First-principles data

r2SCAN meta-GGA run on BaAgP3O9 (P212121) finished: electron Fröhlich coupling constant = 3.40, stabilisation energy of the electron polaron = 147 meV, electron polaron mass = 1.1 m₀, average LO phonon energy = 41 meV
r2SCAN meta-GGA run on CsHS₂O₇ (P1̄, triclinic) finished: electron Fröhlich coupling constant = 4.51, stabilisation energy of the electron polaron = 170 meV, electron polaron mass = 1.8 m₀, Fröhlich polaron coupling constant for holes = 21.8, average LO phonon energy = 35 meV
r2SCAN meta-GGA run on YBiMg₂O₆ (R3, rhombohedral) finished: electron Fröhlich coupling constant = 1.71, stabilisation energy of the electron polaron = 121 meV, electron polaron mass = 0.79 m₀, Fröhlich polaron coupling constant for holes = 6.20, average LO phonon energy = 69 meV
r2SCAN meta-GGA run on K₂ZnCr₄O₁₄·2H₂O (P1̄, triclinic) finished: electron Fröhlich coupling constant = 10.1, average LO phonon energy = 38 meV
r2SCAN meta-GGA run on Cu6TaVSe8 (P-4m2) finished: electron Fröhlich coupling constant = 0.175, stabilisation energy of the electron polaron = 4.6 meV, electron polaron mass = 1.5 m₀, Fröhlich polaron coupling constant for holes = 0.124, polaron binding energy for holes = 3.3 meV, h⁺ polaron eff. mass = 0.76 m₀
r²SCAN+rVV10 and r²SCAN run on K₆HgSe₄ (P6₃mc, hexagonal) finished: electron Fröhlich coupling constant = 1.80, stabilisation energy of the electron polaron = 38 meV, electron polaron mass = 0.44 m₀, Fröhlich polaron coupling constant for holes = 4.39, polaron binding energy for holes = 97 meV, average LO phonon energy = 21 meV
r2SCAN meta-GGA run on Cu2Ga2Se3S (C2) finished: electron Fröhlich coupling constant = 0.159, stabilisation energy of the electron polaron = 5.2 meV, electron polaron mass = 0.11 m₀, Fröhlich polaron coupling constant for holes = 0.340, polaron binding energy for holes = 11 meV, average LO phonon energy = 32 meV
r2SCAN meta-GGA run on TiFeRuGe (F-43m) finished: electron Fröhlich coupling constant = 0.381, stabilisation energy of the electron polaron = 16 meV, electron polaron mass = 1.6 m₀, Fröhlich polaron coupling constant for holes = 0.156, polaron binding energy for holes = 6.6 meV, h⁺ polaron eff. mass = 0.30 m₀
r²SCAN+rVV10 and r²SCAN run on Na₂S·5H₂O (Cmcm, orthorhombic) finished: electron Fröhlich coupling constant = 2.35, stabilisation energy of the electron polaron = 128 meV, electron polaron mass = 0.67 m₀, average LO phonon energy = 53 meV
r²SCAN+rVV10 and r²SCAN run on SnC2O4 (C2/c) finished: electron Fröhlich coupling constant = 7.35, Fröhlich polaron coupling constant for holes = 6.12, average LO phonon energy = 38 meV
r²SCAN+rVV10 and r²SCAN run on AuGaSe₂ (P4₂/m, tetragonal) finished: electron Fröhlich coupling constant = 0.614, stabilisation energy of the electron polaron = 17 meV, electron polaron mass = 0.73 m₀, Fröhlich polaron coupling constant for holes = 0.593, polaron binding energy for holes = 16 meV, h⁺ polaron eff. mass = 0.70 m₀
r2SCAN meta-GGA run on lanthana (R3̄c, rhombohedral) finished: electron Fröhlich coupling constant = 2.24, stabilisation energy of the electron polaron = 150 meV, electron polaron mass = 1.0 m₀, Fröhlich polaron coupling constant for holes = 3.59, polaron binding energy for holes = 245 meV
r²SCAN+rVV10 and r²SCAN run on Rb₂AgBr₃ (Pnma, orthorhombic) finished: electron Fröhlich coupling constant = 2.68, stabilisation energy of the electron polaron = 44 meV, electron polaron mass = 0.62 m₀, average LO phonon energy = 16 meV
r²SCAN+rVV10 and r²SCAN run on Zr3TiS8 (R-3m) finished: electron Fröhlich coupling constant = 1.53, stabilisation energy of the electron polaron = 53 meV, electron polaron mass = 0.80 m₀, Fröhlich polaron coupling constant for holes = 1.74, polaron binding energy for holes = 63 meV, h⁺ polaron eff. mass = 1.2 m₀
r2SCAN meta-GGA run on Ba₄Sn₃O₁₀ (I4/mmm, tetragonal) finished: electron Fröhlich coupling constant = 1.71, stabilisation energy of the electron polaron = 98 meV, electron polaron mass = 0.48 m₀, average LO phonon energy = 56 meV
r2SCAN meta-GGA run on Pb₃Zr₂TiO₉ (P3m1, trigonal) finished: electron Fröhlich coupling constant = 3.71, stabilisation energy of the electron polaron = 232 meV, electron polaron mass = 5.7 m₀, Fröhlich polaron coupling constant for holes = 2.45, polaron binding energy for holes = 150 meV, h⁺ polaron eff. mass = 1.5 m₀
r2SCAN meta-GGA run on TiSn7O16 (Immm) finished: electron Fröhlich coupling constant = 1.21, stabilisation energy of the electron polaron = 90 meV, electron polaron mass = 0.34 m₀, Fröhlich polaron coupling constant for holes = 2.86, polaron binding energy for holes = 217 meV, h⁺ polaron eff. mass = 2.9 m₀
r2SCAN meta-GGA run on FeSe2 (Pa-3) finished: electron Fröhlich coupling constant = 0.117, stabilisation energy of the electron polaron = 4.7 meV, electron polaron mass = 0.33 m₀, average LO phonon energy = 40 meV
r²SCAN+rVV10 and r²SCAN run on CuC₃NH₄I (P1̄, triclinic) finished: electron Fröhlich coupling constant = 2.44, stabilisation energy of the electron polaron = 43 meV, Fröhlich polaron coupling constant for holes = 1.74, polaron binding energy for holes = 31 meV, h⁺ polaron eff. mass = 3.7 m₀, average LO phonon energy = 17 meV
r2SCAN meta-GGA run on cubic magnesium arsenide (Ia3̄, cubic) finished: electron Fröhlich coupling constant = 0.599, stabilisation energy of the electron polaron = 23 meV, electron polaron mass = 0.35 m₀, Fröhlich polaron coupling constant for holes = 1.15, polaron binding energy for holes = 44 meV, h⁺ polaron eff. mass = 1.7 m₀
r2SCAN meta-GGA run on bismuth oxysulfide (Pnnm, orthorhombic) finished: electron Fröhlich coupling constant = 0.944, stabilisation energy of the electron polaron = 39 meV, electron polaron mass = 0.26 m₀
r²SCAN+rVV10 and r²SCAN run on ZrS2 (R-3m) finished: electron Fröhlich coupling constant = 1.32, stabilisation energy of the electron polaron = 52 meV, electron polaron mass = 0.68 m₀, Fröhlich polaron coupling constant for holes = 1.70, polaron binding energy for holes = 69 meV, h⁺ polaron eff. mass = 1.3 m₀
r2SCAN meta-GGA run on BaSnTeO₆ (P312, trigonal) finished: electron Fröhlich coupling constant = 2.48, stabilisation energy of the electron polaron = 123 meV, electron polaron mass = 0.76 m₀, average LO phonon energy = 48 meV
r²SCAN+rVV10 and r²SCAN run on GaSiPS (P3m1, trigonal) finished: electron Fröhlich coupling constant = 0.285, stabilisation energy of the electron polaron = 13 meV, electron polaron mass = 0.50 m₀, Fröhlich polaron coupling constant for holes = 0.366, polaron binding energy for holes = 17 meV, h⁺ polaron eff. mass = 0.52 m₀
r2SCAN meta-GGA run on AgP2 (P21/c) finished: electron Fröhlich coupling constant = 0.101, stabilisation energy of the electron polaron = 1.7 meV, electron polaron mass = 0.41 m₀, Fröhlich polaron coupling constant for holes = 0.099, polaron binding energy for holes = 1.7 meV, h⁺ polaron eff. mass = 0.34 m₀
r²SCAN+rVV10 and r²SCAN run on magnesium telluride (R3m, rhombohedral) finished: electron Fröhlich coupling constant = 0.536, stabilisation energy of the electron polaron = 19 meV, electron polaron mass = 0.21 m₀, Fröhlich polaron coupling constant for holes = 1.31, polaron binding energy for holes = 48 meV, h⁺ polaron eff. mass = 1.8 m₀
r2SCAN meta-GGA run on Ag₂TiTe₃O₁₂ (C2/m, monoclinic) finished: electron Fröhlich coupling constant = 1.98, stabilisation energy of the electron polaron = 125 meV, electron polaron mass = 0.70 m₀, Fröhlich polaron coupling constant for holes = 4.37, polaron binding energy for holes = 284 meV, average LO phonon energy = 62 meV
r2SCAN meta-GGA run on Ca2YSbO6 (R3) finished: electron Fröhlich coupling constant = 2.02, stabilisation energy of the electron polaron = 143 meV, electron polaron mass = 0.73 m₀, Fröhlich polaron coupling constant for holes = 6.15, average LO phonon energy = 69 meV
r2SCAN meta-GGA run on AlNbO4 (C2/m) finished: electron Fröhlich coupling constant = 3.30, stabilisation energy of the electron polaron = 313 meV, Fröhlich polaron coupling constant for holes = 6.26, average LO phonon energy = 91 meV
r²SCAN+rVV10 and r²SCAN run on vacancy-ordered double perovskite rubidium hexabromostannate (Fm3̄m, cubic) finished: electron Fröhlich coupling constant = 2.84, stabilisation energy of the electron polaron = 40 meV, electron polaron mass = 0.58 m₀, Fröhlich polaron coupling constant for holes = 6.15, average LO phonon energy = 14 meV
r2SCAN meta-GGA run on BeSnP2 (I-42d) finished: electron Fröhlich coupling constant = 0.211, stabilisation energy of the electron polaron = 8.7 meV, electron polaron mass = 0.37 m₀, Fröhlich polaron coupling constant for holes = 0.192, polaron binding energy for holes = 8.1 meV, h⁺ polaron eff. mass = 0.33 m₀
r²SCAN+rVV10 and r²SCAN run on zinc telluride (P6₃mc, hexagonal) finished: electron Fröhlich coupling constant = 0.238, stabilisation energy of the electron polaron = 6.1 meV, electron polaron mass = 0.12 m₀, Fröhlich polaron coupling constant for holes = 0.497, polaron binding energy for holes = 13 meV, h⁺ polaron eff. mass = 0.68 m₀